Computed values

Compound  Space group  Method  Remark  Heat of formation [eV/atom]  lab value
O4PbZr  P2/c, No. 13  r2SCAN  -  -2.32  -
Na2SbInTe4  P2/m  MACE-MPA-0 (machine-learned potential)  -  -0.52  -
In2SSeTe  Pm, No. 6  r2SCAN+D3(BJ)  -  -0.62  -
WRu6Ti5  Cmmm  vdW-DF2  doubtful: it includes the strain energy of another functional's geometry  -0.54  -
Ga2Se4Yb  Cccm, No. 66  r2SCAN+rVV10  -  -1.13  -
CaO4Y2  Fd-3m, No. 227  HSE06  -  -3.54  -
As2CaCdCs2  P-4m2, No. 115  r2SCAN+rVV10  -  -0.87  -
Ba2Zr7O16  R-3  r2SCAN  -  -3.65  -
GaP  -  HSE06+D3  -  -0.51  formation enthalpy -24.8 kcal/mol, or -0.538 eV/atom (sphalerite, 298 K, from cell with red phosphorus, emf)
Mg3ZnBeTe5  P21  r2SCAN+rVV10  -  -0.79  -
CoCrGe  P-62m, No. 189  PBEsol  -  -0.09  -
Zn3PbHg2S6  P1  MACE-MPA-0 (machine-learned potential)  -  -0.47  -
Rb4GaBr7  C2  r2SCAN+rVV10  -  -1.61  -
Nd2O2Te  I4/mmm  r2SCAN  -  -3.17  -
SiTe2  Pa-3  LDA  -  0.14  -
GeLaNi2  P63/mmc, No. 194  r2SCAN  -  -0.56  -
AlNiRuTi  F-43m, No. 216  r2SCAN  -  -0.73  -
Ag2TaNbTe5  Fmmm  r2SCAN+rVV10  -  -0.07  -
ordered GeS1.25Te0.75  P3m1, No. 156  rVV10  -  -0.12  -
CuPt3Y2  R-3m, No. 166  HSE06  doubtful: it includes the strain energy of another functional's geometry  -1.08  -
Pu2Pt2In  P4/mbm  r2SCAN  not the ground state; doubtful: it includes the strain energy of another functional's geometry  -0.99  -
CdInRh  Imma, No. 74  LDA  -  -0.28  -
HfMo3Se2Te6  P3m1, No. 156  LAK  doubtful: it includes the strain energy of another functional's geometry  -0.42  -
Au2Li2O4PbSn  C2, No. 5  PBEsol  -  -1.03  -
Bi2OS2  Ibam  LDA  doubtful: it includes the strain energy of another functional's geometry  -0.78  -
CuMg2O8V2  P21/c, No. 14  r2SCAN+U  -  -2.40  -
C2MoN2Nb3  P3m1, No. 156  HSE06  -  -0.70  -
CuGa2RhS5  Pm  r2SCAN+rVV10  -  -0.70  -
GaIrLa2Ni  P4/nmm, No. 129  r2SCAN  -  -0.64  -
Ge2LaRh2  I4/mmm, No. 139  r2SCAN  -  -0.97  -
Cu2RhSc  I4/mmm, No. 139  WC  doubtful: it includes the strain energy of another functional's geometry  -0.47  -
MnRh4Sc3  R-3m, No. 166  r2SCAN  -  -0.94  -